Computed values

Within PBEsol+DMFT, Fe2AlB2 in Cmmm (+3.6% uniaxial strain along [100], other dimensions held) is found to have an electronic specific heat coefficient of 34.145 mJ/(mol K²).

Within r2SCAN meta-GGA, monoclinic Zr5Ti2In5 in C2/m, no. 12 is found to have an energy above the convex hull of 74 meV atom⁻¹, a cohesive energy (E_coh) of 4.45 eV atom⁻¹, a Fermi-level density of states of 0.48 per eV per atom, a bare electronic specific heat coefficient γ of 13.7 mJ/(mol K²) and a theoretical density of 7.23 g/cm3.

Within r2SCAN meta-GGA, monoclinic NpAsS in P21/m, no. 11 is found to have an energy above the convex hull of 0.0 meV atom⁻¹, a cohesive energy (E_coh) of 5.04 eV atom⁻¹, a Fermi-level density of states of 0.11 per eV per atom, a bare electronic specific heat coefficient γ of 0.78 mJ/(mol K²), a theoretical density of 8.70 g/cm3 and a formation enthalpy with spin-orbit coupling of -1.589 eV atom⁻¹.

Within PBEsol+DMFT, Ta3MoSi2C2 in P3m1 is found to have an electronic specific heat coefficient of 6.224 mJ/(mol K²).

tetragonal FeNi2ZnC in P4/mmm, no. 123 was studied in r2SCAN meta-GGA, where its energy above the convex hull equals 147 meV atom⁻¹, its cohesive energy (E_coh) equals 4.61 eV atom⁻¹, its Fermi-level density of states equals 0.35 per eV per atom, its bare electronic specific heat coefficient γ equals 4.10 mJ/(mol K²) and its theoretical density equals 7.82 g/cm3.

Within r2SCAN meta-GGA, monoclinic BiMn2GaS6 in P21/m, no. 11 is found to have an energy above the convex hull of 42 meV atom⁻¹, a cohesive energy (E_coh) of 3.66 eV atom⁻¹, a Fermi-level density of states of 0.30 per eV per atom, a bare electronic specific heat coefficient γ of 7.1 mJ/(mol K²), a theoretical density of 4.48 g/cm3 and a formation enthalpy with spin-orbit coupling of -0.704 eV atom⁻¹.

Within r2SCAN meta-GGA, tetragonal TaVW6 in P4/mmm, no. 123 is found to have an energy above the convex hull of 14 meV atom⁻¹, a cohesive energy (E_coh) of 7.64 eV atom⁻¹, a Fermi-level density of states of 0.37 per eV per atom, a bare electronic specific heat coefficient γ of 7.04 mJ/(mol K²), a theoretical density of 17.56 g/cm3 and a formation enthalpy with spin-orbit coupling of -0.076 eV atom⁻¹.

Within r²SCAN+DMFT at 600 K with a fixed double counting, tetragonal CaNi2Ge2 in I4/mmm, no. 139 is found to have a spectral weight on magnetic ions normalised to the total at the poorer edge of the DMFT energy gap, assigned 0 if there is no gap or a broad band sets it of 0.00 % and an electronic heat capacity coefficient by DMFT of 7.85 mJ/(mol K²).

Within r2SCAN meta-GGA, monoclinic Zr2ZnGa2 in C2/m, no. 12 is found to have an energy above the convex hull of 21 meV atom⁻¹, a cohesive energy (E_coh) of 4.31 eV atom⁻¹, a Fermi-level density of states of 0.65 per eV per atom, a bare electronic specific heat coefficient γ of 7.70 mJ/(mol K²) and a theoretical density of 7.16 g/cm3.

Within PET-MAD, harmonic, at constant volume, on a structure that the potential relaxed and DFT didn't, hexagonal Pt3Zn5Sn2 in P63/mmc, no. 194 is found to have a lattice specific heat Cv at 298 K (harmonic phonons, ML potential) of 241 J/(mol K).

Within r2SCAN meta-GGA, orthorhombic KBeMnSe3 in Cmcm, no. 63 is found to have an energy above the convex hull of 23 meV atom⁻¹, a cohesive energy (E_coh) of 3.60 eV atom⁻¹, a Fermi-level density of states of 0.26 per eV per atom, a bare electronic specific heat coefficient γ of 3.72 mJ/(mol K²) and a theoretical density of 4.09 g/cm3.

a-La22.3Si11.3Al4.2O62.3 was studied in r²SCAN+rVV10 (remark: a learned potential made the glass), where its vibrational entropy S_vib at 300 K equals 2.55 k_B per atom and its phonon zero-point energy equals 71.6 meV atom⁻¹.

monoclinic AgMg2InS4 in Cm, no. 8 was studied in r2SCAN meta-GGA, where its phonon contribution to the entropy (T = 50 K) equals 40.0 J/(mol K), its phonon contribution to the entropy (T = 100 K) equals 94.4 J/(mol K), its phonon contribution to the entropy (T = 200 K) equals 188.0 J/(mol K), its phonon contribution to the entropy (T = 298 K) equals 256.0 J/(mol K), its phonon contribution to the entropy (T = 600 K) equals 388.0 J/(mol K) and its phonon contribution to the entropy (T = 1000 K) equals 488.0 J/(mol K).

orthorhombic VPd in Pmma, no. 51 was studied in PBEsol+DMFT, where its electronic specific heat coefficient equals 9.182 mJ/(mol K²).

tetragonal SrRhGa in P4/nmm, no. 129 (-0.75% biaxial strain in the (001) plane) was studied in PBEsol+DMFT, where its electronic specific heat coefficient equals 2.106 mJ/(mol K²).

Within PBEsol+DMFT, orthorhombic TaIr2Co in Ama2, no. 40 is found to have an electronic specific heat coefficient of 6.396 mJ/(mol K²).